{"compound": "Sc3Ru2Si4", "space_group": "C2/m", "method": "r2SCAN meta-GGA", "energy above the convex hull [meV/atom]": 46, "cohesion energy [eV per atom]": 5.69, "electronic density of states at the Fermi level N(EF) [per eV per atom]": 0.48, "unrenormalized Sommerfeld coefficient γ0 [mJ/(mol K²)]": 10.17, "density [g/cc]": 5.02}
{"compound": "rhombohedral AgSbTe2", "method": "r²SCAN+rVV10", "energy above the convex hull [meV/atom]": 11, "cohesion energy [eV per atom]": 2.84, "electronic density of states at the Fermi level N(EF) [per eV per atom]": 0.25, "unrenormalized Sommerfeld coefficient γ0 [mJ/(mol K²)]": 2.32, "density [g/cc]": 7.24, "ΔHf (incl. SOC) [eV per atom]": -0.091, "lab value": "AgSbTe2 (Fm-3m): density = 7.12 g/cm³ (composition possibly Ag19Sb29Te52), formation enthalpy = -44.5 kJ/mol (298 K, EMF)"}
{"compound": "TaRh9Sn2", "space_group": "P4/mmm", "method": "r2SCAN meta-GGA", "energy above the convex hull [meV/atom]": 14, "cohesion energy [eV per atom]": 5.69, "electronic density of states at the Fermi level N(EF) [per eV per atom]": 0.66, "unrenormalized Sommerfeld coefficient γ0 [mJ/(mol K²)]": 18.6, "density [g/cc]": 12.5, "ΔHf (incl. SOC) [eV per atom]": -0.404}
{"compound": "Zr3Sn4Sb2", "space_group": "C2", "method": "r2SCAN meta-GGA", "energy above the convex hull [meV/atom]": 20, "cohesion energy [eV per atom]": 4.40, "electronic density of states at the Fermi level N(EF) [per eV per atom]": 0.33, "unrenormalized Sommerfeld coefficient γ0 [mJ/(mol K²)]": 6.93, "density [g/cc]": 8.04, "ΔHf (incl. SOC) [eV per atom]": -0.489}